Simulation summary

DFT-LDA run on Ni₃Co₃Mg₂C₂ in P4mm finished: cell volume = 102.7 Å³, number of atoms in the cell = 10, volume per atom = 10.27 Å³